B2 IrAl (space group Pm-3m) by r2SCAN => bulk resistivity at room temperature 3 μΩ-cm
CsCl-type MgLa by r2SCAN => bulk resistivity at room temperature 61 μΩ-cm
LaPdPb (space group P-62m) by r2SCAN => bulk resistivity at room temperature 53 μΩ-cm
OsIrAl2 (space group Fm-3m) by r2SCAN => bulk resistivity at room temperature 5 μΩ-cm
W3Ta (space group P4_2/mmc), lattice parameters set to W3Mo values by PBEsol => bulk resistivity at room temperature 25 μΩ-cm
YSiH (space group I4_1/amd) by r2SCAN => bulk resistivity at room temperature 44 μΩ-cm
CrB-type niobium monoboride, -1% [010] uniaxial strain by PBEsol => bulk resistivity at room temperature 9 μΩ-cm; vs lab value: unstrained NbB (rhombic, Cmcm): resistivity = 64.5 μΩ cm
MgPtTe (space group F-43m) by r2SCAN => bulk resistivity at room temperature 43 μΩ-cm
Na2Au (space group I4/mcm) by r2SCAN => bulk resistivity at room temperature 5 μΩ-cm
ZrZnGa2 (space group P4/mmm) by PBEsol => bulk resistivity at room temperature 10 μΩ-cm
titanium nitride, -1% [111] uniaxial strain by PBEsol => bulk resistivity at room temperature 14 μΩ-cm; vs lab value: unstrained TiN (Fm-3m): resistivity = 25 μΩ cm (bulk)
anti-CdI2-type dititanium oxide (space group P-3m1) by PBEsol => bulk resistivity at room temperature 23 μΩ-cm